Calculated properties

GaAgKBO4 (space group I-4)
functional: PBEsol
conventional cell volume: 190.2 Å³
number of atoms in the cell: 16

Hf3Se2 (space group I4/mmm)
functional: rev-vdW-DF2
unit cell volume (Z = 2): 209.6 Å³

Ni2Mo2AgCu3 (space group P4mm)
functional: r2SCAN
volume of the conventional unit cell: 103.7 Å³
number of atoms in the cell: 8
volume per atom: 12.96 Å³

titanium niobium antimonide (Ti2NbSb) (space group P4/mmm)
functional: r2SCAN
volume of the conventional unit cell: 72.42 Å³
number of atoms in the cell: 4